Calculated properties

According to DFT-r2SCAN, the (100) surface of Cd2InAsS2 [Cmc21] has a VBM depth below vacuum of 5.71 eV. At the DFT (LDA) level, a (010)-cut slab of calcium zirconium trioxide (approximately 10 Å thick, indexed in the unit cell of the ordered structure) shows a VBM depth below vacuum of 3.52 eV.